* CuAu-ordered Ga2AsP: DFT-PBE unit cell volume 88.93 Å³, number of formula units Z 1
* NbTi2Ni2Si3 (space group No. 6): vdW-DF unit cell volume (8 atoms) 118.4 Å³, volume per atom 14.80 Å³